1. FeCo$_2$ (P$\bar{3}$m1): r²SCAN volume 11 Å3/atom
2. YPdF6 (P-1): r²SCAN maximum sphere-projected spin moment 0.63 μ_B
3. Sr4PbO5 (I4): r2SCAN shifted to the HSE06 gap + SOC E$_{onset}$ (direct absorption, α = 1/μm) 3.49 eV, calculated energy difference ΔE (absorption onset minus band gap) 0.00 eV, E$_{onset}$ (direct absorption, α = 10/μm) 3.49 eV, absorption coefficient at 589 nm from direct transitions 0.00 per μm, η$_{max}$ of an ideal 0.5 μm thick solar cell (direct transitions only) 1.3 %
4. La$_2$RhPdAs$_2$O$_2$ (P$\bar{4}$m2): r²SCAN formation energy from the elements -2.1 eV atom⁻¹
5. K$_3$SrTe (P4/nmm): r²SCAN bulk elastic modulus 7 GPa
6. InGa$_2$B$_2$P$_5$ (R3m): GGA-PBEsol second-order elastic constant C$_{44}$ 51.21 GPa, Voigt-Reuss-Hill Poisson ratio ν$_{VRH}$ 0.263, hardness (Vickers, empirical estimate) 8.013 GPa, polycrystalline longitudinal sound velocity 6.346 km/s, polycrystalline transverse sound velocity 3.598 km/s, elastic-constant Debye temperature T$_D$ 459.2 K
7. Ag$_2$AuSnSe$_4$ (I$\bar{4}$2m): r2SCAN+rVV10 (ρλ)_max (worst transport axis) 29.7 ×10⁻¹⁶ Ω m²
8. C$_8$H$_{10}$O$_4$ (P2$_1$/c): r2SCAN+rVV10 E above hull 173 meV per atom, E$_{coh}$ 4.82 eV atom⁻¹, ρ$_{calc}$ 1.51 g/cc
9. Co3InSnS2 (R-3m): r2SCAN + SOC (remark: The undoped crystal's own electrons and holes change the coefficient by 10 μV/K or more up to 10¹⁹ per cm³ at 300 K, up to 10²⁰ at 600 K and up to 10²¹ at 900 K, and the second set's often at heavier doping and lower temperature too. Those values hang on the gap, and on giving electrons and holes the same relaxation time. r2SCAN usually makes a gap too narrow. HSE06 gives these bands a gap of 0.62 eV) undoped thermopower S at 300 K with relaxation time inversely proportional to the DOS 414 μV/K, undoped thermopower S at 600 K with relaxation time inversely proportional to the DOS 218 μV/K, undoped thermopower S at 900 K with relaxation time inversely proportional to the DOS 137 μV/K
10. Sc$_{10}$CuAu (I4/mmm): PBEsol+SOC calculated electronic band gap 0.0 eV
11. MoPt (Pmma): TM volume 15 Å3/atom
12. Tl$_2$U$_3$MoO$_{12}$ (C2/m): r2SCAN+U number of 6s electrons per thallium atom in filled states 1.9, normalized first moment of the occupied Tl 6s projected density of states about the VBM -4.10 eV, number of 6p electrons per thallium atom in filled states 0.4, normalized first moment of the occupied Tl 6p projected density of states about the VBM -3.48 eV, number of 6d electrons per uranium atom in filled states 1.7, normalized first moment of the occupied U 6d projected density of states about the VBM -4.46 eV